DFT results

Zr2Co3Ru (R-3m)
functional: r²SCAN
local magnetic moment on Zr: -0.32 μB
local magnetic moment on Co: 1.56 μB
local magnetic moment on Ru: 0.51 μB

BaHgUBr6 (P-31c)
functional: r2SCAN+rVV10
local magnetic moment on U: 1.98 μB

HfZrCoIr (F-43m)
functional: r²SCAN
local magnetic moment on Hf: -0.04 μB
local magnetic moment on Co: 1.70 μB
local magnetic moment on Ir: 0.29 μB

CsMo(SO4)2 (P-3)
functional: r2SCAN+U
local magnetic moment on Mo: 1.80 μB

BiMnIn2Se6 (C2/c)
functional: r2SCAN+rVV10
local magnetic moment on Mn: 3.92 μB

Ti12Sn3Sb (Pmmm)
functional: r²SCAN
local magnetic moment on Sb: -0.05 μB

RbWF6 (P-1)
functional: r2SCAN+U
local magnetic moment on W: 0.44 μB

Na3Ni3IO8 (R-3m)
functional: r2SCAN+U
local magnetic moment on Ni: 1.69 μB